Calculated properties

r²SCAN predicts that Hf5ZrFe6 [Cmmm] has an electronic DOS at the Fermi energy of 0.33 per eV per atom.

r²SCAN gives Eu₂AgGa₇ [P-4m2, #115] an electronic DOS at the Fermi energy of 0.33 per eV per atom.

r²SCAN gives Ca₂NiGa₃ [P6₃/mmc, #194] an electronic DOS at the Fermi energy of 0.36 per eV per atom.

r²SCAN gives Zr₃Mn₇Fe₂ [R-3m, #166] an electronic DOS at the Fermi energy of 0.80 per eV per atom.

r²SCAN gives Cr₄Al₁₁ [P-1, #2] an electronic DOS at the Fermi energy of 0.33 per eV per atom.

r²SCAN predicts that La3Ni2Sn2 [Immm] has an electronic DOS at the Fermi energy of 0.76 per eV per atom.

r²SCAN predicts that Sr3Mg2Ga4 [C2/m] has an electronic DOS at the Fermi energy of 0.47 per eV per atom.

r²SCAN predicts that PdPt₂P [Cmcm, #63] has an electronic DOS at the Fermi energy of 0.30 per eV per atom.

r²SCAN gives Sr₄Al₃Ge [Pmm2, #25] an electronic DOS at the Fermi energy of 0.65 per eV per atom.

r²SCAN gives Pd9CuGa2 [P4/mmm] an electronic DOS at the Fermi energy of 0.95 per eV per atom.

r²SCAN gives ScMgRu [Cmcm, #63] an electronic DOS at the Fermi energy of 0.45 per eV per atom.

r²SCAN gives BaNi₂Ga [P6₃/mmc, #194] an electronic DOS at the Fermi energy of 0.53 per eV per atom.